Simulation summary

Li₂Se₃Sn [Imm2, #44]
functional: DFT-PBEsol
mean electron effective mass: 0.23 electron masses

ErMnSn₂ [Pbam, #55]
functional: DFT-r2SCAN
formation energy: -0.5 eV per atom

GaMoF6 [R-3], temperature: 300
functional: Boltzmann equation in r²SCAN+U+rVV10
mean width of the phonons, as a share of their frequency, at 300 K by the Boltzmann equation in r2SCAN+U: 2.03 %
share of the lattice thermal conductivity that is tunnelling between modes at 300 K by the Boltzmann equation in r2SCAN+U: 2.93 %

langasite Ba₃Fe₃O₁₄Si₂Ta, at T = 300 K
functional: r²SCAN+U
frequency below which heat is carried in 100 nm grains (50%): 49 cm-1
frequency below which heat is carried in 100 nm grains (90%): 245 cm-1

BaGeSi [Pmn21], temperature: 300
functional: Boltzmann equation in r²SCAN
mean lattice thermal conductivity in r2SCAN at 300 K: 1.09 W/(m K)
lattice thermal conductivity in its worst direction at 300 K by the Boltzmann equation in r2SCAN: 0.94 W/(m K)
ratio of the best direction's lattice thermal conductivity to the worst's at 300 K by the Boltzmann equation in r2SCAN: 1.29
mean width of the phonons, as a share of their frequency, at 300 K by the Boltzmann equation in r2SCAN: 2.57 %
share of the lattice thermal conductivity that is tunnelling between modes at 300 K by the Boltzmann equation in r2SCAN: 9.50 %

Br₈In₂RbTa [P2/m, #10]
functional: r²SCAN+rVV10
distance to the next valence band: 0.95 eV

Br₆In₂V [R3, #146]
functional: r²SCAN+U+rVV10 shifted to the HSE06 gap
refractive index at 589 nm (across c): 2.10
refractive index at 589 nm (along c): 2.12

C₆H₄Ag₂N₂O₅ [P2₁/c, #14]
functional: r²SCAN+rVV10 shifted to the HSE06 gap
refractive index at long wavelengths: 1.90
electronic permittivity: 3.62
refractive index at 589 nm: 1.97
birefringence at long wavelengths: 0.228
birefringence at 589 nm: 0.254
Abbe number: 17

P₅TeY₆ [C2/m, #12]
functional: DFT-r2SCAN
formation energy: -1.9 eV per atom

omega-Hf
functional: DFT-r2SCAN
electrons per atom (filled shells, Hf 5d): 3.1
band centre from the Fermi level (filled shells, Hf 5d): -1.67 eV

HoPd₂Si [Pnma, #62]
functional: DFT-r2SCAN
states at the Fermi level: 0.33 per eV per atom

AlCdGeN₃ [P2₁, #4]
functional: DFT-HSE06
mean distance from Ge to its 4 nearest neighbours: 1.861 Å

ordered NbSe₀.₅S₀.₅ [Fmm2, #42]
functional: DFT-r2SCAN
calculated band gap: 0.0 eV

InSiTe [R3̄m, #166], Si-site vacancy (V_Si)
functional: DD-RSH-CAM
remark: further charges may be stable
transition level above valence band (-1/-2): 0.42 eV
transition level below conduction band (-1/-2): 0.50 eV

O₉V₂Zn₄ [P2₁, #4], Li on the Zn site (Li_Zn), 2a (0.26, 0.38, 0.74)
functional: r²SCAN with HSE06 band edges
transition level above valence band (0/-1): 0.86 eV
transition level below conduction band (0/-1): 3.14 eV

InO₂₄P₆Ta₃ [Pc, #7]
functional: DFT-r2SCAN
electron mass (at 11° from the normal to the ab plane): 3.6 m_e
electron mass (at 11° from a): 7.8 m_e
electron mass (along b): 9.1 m_e

Al₂Ga₃InP₆ [P3m1, #156]
functional: WC
hole mass (harmonic mean over directions): 0.323 m_e

Ta8Nb3 [C2/m]
functional: SevenNet-l3i5 (machine-learned potential)
shear modulus (Hill average): 16.88 GPa
Young's modulus (Hill average): 49.21 GPa
Poisson's ratio (Hill average): 0.457
longitudinal speed of sound in a polycrystal: 3.882 km/s
transverse speed of sound in a polycrystal: 1.089 km/s
elastic Debye temperature: 140.3 K

BaMn2Ru4O11 [Cc]
functional: r²SCAN+U
remark: the magnetic order is undecided
net magnetic moment: 0.0 μB per atom

Ag₃GeS₄(110) surface [Pmn2₁, #31], 10.2 Å thick layer
functional: DFT-r2SCAN
surface electron affinity: 5.9 eV

Cu(111) [Fm3̄m] on LaGa₂(0001) [P6/mmm]
functional: r²SCAN+rVV10
work of separation: 2.84 J/m²
shortest distance across: 2.56 Å
contact potential: 0.709 eV

F₈RhSr₂ [C2/m, #12]
functional: DFT-r2SCAN
net magnetic moment: 0.0 μB per atom

K2UGeO6 [P42/m]
functional: DFT-r2SCAN
hole Frohlich coupling: 10.3
mean longitudinal polar phonon: 35 meV

C16H16NOP [P21]
functional: r²SCAN+rVV10
field gradient Vzz (P): -8.22 ×10²¹ V/m²
field gradient's asymmetry (P): 0.79
field gradient Vzz (O): 17.2 ×10²¹ V/m²
field gradient's asymmetry (O): 0.73
quadrupole coupling size (O): 10.6 MHz
highest NQR line (O): 2.94 MHz

As₂Co₄Hf(100) surface [P4₂/mnm, #136], 3.5 Å thick layer
functional: HISS
remark: doubtful
work function: 4.7 eV

MgP₂Sc₂ [P4/mbm, #127]
functional: DFT-r2SCAN
interband ε2 (3 eV): 11
interband ε2 (5 eV): 11

CuKNa₄O₂S [P4/mmm, #123]
functional: r²SCAN + SOC
r2SCAN gap with the coupling: 1.97 eV

BiIn₂Te₄ [P4/nnc, #126], mobile electrons
functional: r²SCAN + SOC
remark: The undoped crystal's own electrons and holes change the coefficient by 10 μV/K or more up to 10¹⁸ per cm³ at 600 K and up to 10¹⁹ at 900 K, and the second set's often at heavier doping and lower temperature too. Those values, of which some even have their sign reversed, hang on the gap, and on giving electrons and holes the same relaxation time. r2SCAN usually makes a gap too narrow. HSE06 gives these bands a gap of 1.17 eV
Seebeck coefficient at 300 K (doping 1e+18 per cm³): -666 μV/K
Seebeck coefficient at 300 K (doping 1e+19 per cm³): -467 μV/K
Seebeck coefficient at 300 K (doping 1e+20 per cm³): -268 μV/K
Seebeck coefficient at 300 K (doping 1e+21 per cm³): -74 μV/K

CIrV₂ [R3̄m, #166]
functional: DFT-r2SCAN
field gradient Vzz (V): -0.04 ×10²¹ V/m²
field gradient's asymmetry (V): 0.00
field gradient Vzz (C): 0.10 ×10²¹ V/m²
field gradient's asymmetry (C): 0.00

K2Sr2NpO6 [C2/m]
functional: r²SCAN+U
mean Bader basin volume (K): 21.1 Å³
mean Bader basin volume (Sr): 17.6 Å³
mean Bader basin volume (Np): 14.3 Å³
mean Bader basin volume (O): 17.9 Å³

C₁₀H₂₁ClCuN₃Si [P1̄, #2]
functional: r²SCAN+rVV10
electrons per atom (filled shells, Si 3p): 1.4
band centre from the valence band top (filled shells, Si 3p): -4.00 eV
electrons per atom (filled shells, C 2p): 3.0
band centre from the valence band top (filled shells, C 2p): -5.45 eV
electrons per atom (filled shells, Cl 3p): 5.6
band centre from the valence band top (filled shells, Cl 3p): -2.87 eV

BaCr₆S₈ [R3̄, #148]
functional: DFT-r2SCAN
nearest neighbours (Cr–S): 2.32 Å
nearest neighbours (Ba–S): 3.04 Å